compound & space group & functional & result \\
\hline
Sc2ZrPdCu2Al3 & Amm2 & DFT (r2SCAN) & cell volume V 305.6 Å³; number of atoms in the cell 18 \\
gold bismuth sulfide AuBiS$_{2}$ & P$\bar{6}$m2 & DFT-PBE & unit cell volume (Z = 1) 115.3 Å³; volume per atom 28.83 Å³ \\
rock-salt TiC & Fm$\bar{3}$m & PET-MAD-S 1.6 (machine-learned potential) & unit cell volume 82.01 Å³; number of formula units Z 4 \\
full-Heusler Fe$_{2}$TiSi & - & DFT-PBEsol & cell volume (Z = 4) 178.2 Å³ \\